Simulation summary

Q: What does GGA-PBE give for Sc2InN3 (space group Immm) (uniaxial strain ε = -1% along [010])?
A: The longest In–neighbour distance in the first coordination sphere is 2.366 Å and the average lateral strain is 0.291 %.